With r²SCAN, we obtain for amorphous AlGaO3 on monolayer WS2 (remark: a learned potential made the glass; this method failed its lab check) an insulator density of 3.887 g/cm³ and an insulator's optical permittivity of 2.937.